{"formula": "HfFeIrGa", "sg": "F-43m", "xc": "PET-OMat-S (machine-learned potential)", "cell volume [Å³]": 237.1, "number of atoms in the cell": 16}
{"formula": "intermetallic ScCu2Al3", "sg": "P6/mmm", "xc": "MS-B86bl", "cell volume (Z = 1) [Å³]": 95.06, "volume per atom [Å³]": 15.84}
{"formula": "intermetallic CoNiCu", "sg": "Imm2", "xc": "HSE06", "remark": "doubtful: it relaxed to a cell whose proportions differ from the given one's by over 8%", "cell volume (6 atoms) [Å³]": 71.32, "volume per atom [Å³]": 11.89}
{"formula": "ScMoB4", "sg": "Pbam", "xc": "r2SCAN", "cell volume [Å³]": 236.6, "number of atoms in the cell": 24}
{"formula": "CdHgZnS3 (cadmium mercury zinc sulfide)", "sg": "Imm2", "xc": "Stillinger-Weber (force field)", "cell volume (Z = 2) [Å³]": 277.2}
{"formula": "Sc5C (scandium carbide)", "sg": "C2/m", "xc": "r2SCAN", "cell volume (12 atoms) [Å³]": 259.2}
{"formula": "intermetallic IrPt2Al4", "sg": "C2/m", "xc": "r2SCAN", "cell volume [Å³]": 212.1, "number of formula units Z": 2}
{"formula": "intermetallic TcMnRh2", "sg": "Pmma", "xc": "PBEsol", "cell volume [Å³]": 105.4, "number of atoms in the cell": 8}
{"formula": "intermetallic Ta3Co2Cu", "sg": "P-3m1", "xc": "r2SCAN+rVV10", "cell volume (Z = 1) [Å³]": 84.45}
{"formula": "LiN2 (lithium nitride)", "sg": "P6_3/mmc", "xc": "r2SCAN", "cell volume [Å³]": 56.28, "number of formula units Z": 2}
{"formula": "intermetallic Ni3AgAl6", "sg": "P-3m1", "xc": "PBEsol", "cell volume [Å³]": 288.5, "number of atoms in the cell": 20}
{"formula": "Sc4In3Se (scandium indium selenide)", "sg": "Cmmm", "xc": "PET-OMAD-S (machine-learned potential)", "cell volume [Å³]": 370.8, "number of formula units Z": 2}
{"formula": "pre-perovskite lead titanate", "sg": "I4/m", "xc": "MACE-MPA-0 (machine-learned potential)", "cell volume (Z = 8) [Å³]": 616.4, "volume per atom [Å³]": 15.41}
{"formula": "B2 C1 Er1 Ni2", "sg": "I4/mmm", "xc": "MACE-MPA-0 (machine-learned potential)", "cell volume [Å³]": 128.7, "number of atoms in the cell": 12}
{"formula": "NiP2F12", "sg": "I-42d", "xc": "PBE+U", "cell volume [Å³]": 774.6, "number of formula units Z": 4}
{"formula": "calcium scandate (CaSc2O4)", "sg": "Cmcm", "xc": "PBEsol", "cell volume (28 atoms) [Å³]": 326.2, "volume per atom [Å³]": 11.65}
{"formula": "ZnAl2S4", "sg": "Fd-3m", "xc": "r2SCAN+rVV10", "cell volume [Å³]": 996.2, "number of formula units Z": 8, "volume per atom [Å³]": 17.79}
{"formula": "intermetallic PtIr2Cu3", "sg": "P-6m2", "xc": "HSE06", "cell volume (Z = 1) [Å³]": 80.45, "volume per atom [Å³]": 13.41}
{"formula": "Al2 As3 In2 N1", "sg": "Pm", "xc": "LDA", "cell volume (Z = 1) [Å³]": 165.1}
{"formula": "Ca2 Ga4 Ge3 La1 Si1 Y1", "sg": "Cm", "xc": "r2SCAN", "cell volume [Å³]": 538.3, "number of atoms in the cell": 24}
{"formula": "VCo2Ge (vanadium cobalt germanide)", "sg": "Fm-3m", "xc": "PBEsol", "cell volume [Å³]": 184.3, "number of atoms in the cell": 16, "volume per atom [Å³]": 11.52}
{"formula": "Zr4TiSnO12 (zirconium titanium tin oxide)", "sg": "P2_1", "xc": "r2SCAN", "cell volume (36 atoms) [Å³]": 418.3}
{"formula": "Nb36MnSi23", "sg": "Pmm2", "xc": "PBEsol", "cell volume [Å³]": 935.4, "number of formula units Z": 1, "volume per atom [Å³]": 15.59}
{"formula": "Pb5SSe3Te", "sg": "I4mm", "xc": "r2SCAN", "cell volume [Å³]": 607.0, "number of formula units Z": 2, "volume per atom [Å³]": 30.35}